First-principles data

[HSE] hexagonal Fe1 Hf3 Sn2 Zr3 (P-62m): conventional cell volume (Z = 1) = 188.7 Å³
[r²SCAN] monoclinic As1 Li1 Mo3 S5 (Cm): conventional cell volume = 367.0 Å³, number of atoms in the cell = 20
[PET-OMAD-S+D3(BJ) (machine-learned potential)] monoclinic Al3 Ga1 In2 Se1 Te5 (Cm): conventional cell volume = 687.8 Å³, number of formula units Z = 2
[SevenNet-0 (machine-learned potential)] monoclinic ordered Sn1.5Ge0.5SiN4 (Pm): conventional cell volume (14 atoms) = 196.9 Å³
[SevenNet-0 (machine-learned potential)] tetragonal Ni2 Si1 (I4/mmm) (remark: doubtful): conventional cell volume (6 atoms) = 74.46 Å³, volume per atom = 12.41 Å³
[MACE-MPA-0 (machine-learned potential)] orthorhombic Ni5 Si1 (Pmmn): conventional cell volume (12 atoms) = 129.5 Å³
[r2SCAN+rVV10] cubic Se1 Te3 Zn4 (P-43m): conventional cell volume = 213.2 Å³, number of formula units Z = 1, volume per atom = 26.65 Å³
[GGA-PBE] AgNdO2 (I41/amd): conventional cell volume (Z = 4) = 255.6 Å³